Computed values

NaAtBr$_2$ (R-3m) / r2SCAN / r2SCAN gap without SOC: 1.03 eV
MgAl2O4 (R3m) / r2SCAN / r2SCAN gap without SOC: 5.27 eV
C$_6$H$_{14}$N$_2$O$_2$Si (P-1) / r2SCAN / r2SCAN gap without SOC: 4.81 eV
LaBO$_3$ (Cmcm) / r2SCAN / r2SCAN gap without SOC: 5.20 eV